HSEsol predicts that Ba2PI [R-3m] has a cell volume V (hexagonal axes) of 469.9 Å³ and a number of atoms in the cell of 12.
r²SCAN+rVV10 gives TaNi5 [F-43m, no. 216] a cell volume V (24 atoms) of 274.2 Å³.
PET-OMAD-S (machine-learned potential) predicts that Pd4Ag4AlGa [Cmmm, no. 65] has a cell volume V of 303.1 Å³ and a number of atoms in the cell of 20.
r²SCAN+U gives HoCdMnScO6 [P21] a cell volume V (20 atoms) of 223.4 Å³.